Computed values

AgGa (P-6m2) | PBEsol | unit cell volume (2 atoms) 33.09 Å³ | volume per atom 16.54 Å³
Pb2B2SiO7 (P-42_1m) | PBEsol | unit cell volume (Z = 2) 275.8 Å³ | volume per atom 11.49 Å³
cubic SrTiO3 | MACE-MPA-0+D3(BJ) (machine-learned potential) | cell volume V (5 atoms) 60.12 Å³
ordered HgS0.5Te0.5 (I-42d) | LDA | conventional cell volume (16 atoms) 462.9 Å³
Au2Al2Se3Te (C2) | BLYP+U | cell volume V 458.7 Å³ | number of atoms in the cell 16
Chevrel phase InMo6S8 | r2SCAN | volume of the unit cell (hexagonal axes, Z = 3) 835.6 Å³
InGa2Al3Sb6 (Cm) | PET-OMAD-S (machine-learned potential) | unit cell volume (Z = 2) 714.5 Å³ | volume per atom 29.77 Å³
Ge2N2O (Cmc2_1) | PBEsol | unit cell volume (20 atoms) 279.4 Å³
Ag2Au5 (C2/c) | r2SCAN | conventional cell volume 489.7 Å³ | number of formula units Z 4 | volume per atom 17.49 Å³
TlNbO3 (R-3) | r2SCAN | cell volume (hexagonal axes, Z = 6) 527.1 Å³
CrIr (P-6m2) | r2SCAN | cell volume V 27.48 Å³ | number of formula units Z 1
KNiF3 (I4/mcm) | PBEsol (remark: not the ground state) | unit cell volume (20 atoms) 256.3 Å³ | volume per atom 12.81 Å³
V2RuAg (P4/mmm) | r2SCAN | unit cell volume 174.1 Å³ | number of formula units Z 3
CuGaCl4 (I-4) | BEEF-vdW | unit cell volume (12 atoms) 327.5 Å³
Co6PdNi (Pm) | PET-OMat-S (machine-learned potential) | unit-cell volume 91.96 Å³ | number of atoms in the cell 8
Mn2CuIn3 (P4/mmm) | MACE-MPA-0 (machine-learned potential) | unit cell volume (6 atoms) 107.1 Å³
Zn3Al4O9 (R3m) | HSE06 | unit-cell volume (hexagonal axes) 479.5 Å³ | number of atoms in the cell 48 | volume per atom 9.990 Å³
PtCu4 (R-3m) | PBEsol | cell volume (hexagonal axes) 185.2 Å³ | number of formula units Z 3 | volume per atom 12.35 Å³
LiCu4S4 (P-3m1) | PBEsol | unit cell volume 138.5 Å³ | number of formula units Z 1
Sr2FePdO6 (R-3) | r2SCAN | unit cell volume (hexagonal axes, 30 atoms) 352.5 Å³
Ag2BiTlSe4 (C2/m) | r2SCAN | unit-cell volume 384.2 Å³ | number of formula units Z 2
BaY3InSi2 (Pmc2_1) | r2SCAN | unit-cell volume (Z = 10) 1979 Å³
V3N (C222_1) | r2SCAN | cell volume (16 atoms) 180.6 Å³ | volume per atom 11.29 Å³
monoclinic WO3 (P2_1/c) | PBE | volume of the conventional unit cell (Z = 8) 459.0 Å³